zirconium arsenide (Zr₂As) [P6̄2m]
functional: DFT-r2SCAN
ρ × λ (worst axis): 31.9 ×10⁻¹⁶ Ω m²

Ca₂AgZn₇ intermetallic [P4̄m2]
functional: DFT-r2SCAN
ρ × λ (worst axis): 14.2 ×10⁻¹⁶ Ω m²

RhPdZn₆ intermetallic [P4/mmm]
functional: DFT-r2SCAN
ρ × λ (worst axis): 9.22 ×10⁻¹⁶ Ω m²

Sc3ZnC4 [Immm]
functional: DFT-r2SCAN
ρ × λ (worst axis): 34.4 ×10⁻¹⁶ Ω m²

aluminum titanium nitride (AlTi₃N₂) [P6₃/mmc]
functional: DFT-r2SCAN
ρ × λ (worst axis): 31.4 ×10⁻¹⁶ Ω m²

Pt₅Ag intermetallic [P4/mmm]
functional: DFT-r2SCAN
ρ × λ (worst axis): 12.7 ×10⁻¹⁶ Ω m²
transport spin polarization Pt: 1 %

Zr₂Ir₅Ga intermetallic [Pbam]
functional: DFT-r2SCAN
ρ × λ (worst axis): 28.2 ×10⁻¹⁶ Ω m²

Ti2NiB2 [P4/mbm]
functional: DFT-r2SCAN
ρ × λ (worst axis): 20.4 ×10⁻¹⁶ Ω m²

magnesium nickel oxide (MgNi₂O₄) [Cmcm]
functional: r2SCAN+U
ρ × λ (worst axis): 74.6 ×10⁻¹⁶ Ω m²
transport spin polarization Pt: 100 %

RuTl₃Br₂F₆ [C2/m]
functional: DFT-r2SCAN
ρ × λ (worst axis): 447 ×10⁻¹⁶ Ω m²

TaTi₃Ge₂C₂ [P3m1]
functional: DFT-r2SCAN
ρ × λ (worst axis): 20.5 ×10⁻¹⁶ Ω m²

La2Pd5Au5 [Pmmm]
functional: DFT-r2SCAN
ρ × λ (worst axis): 22.2 ×10⁻¹⁶ Ω m²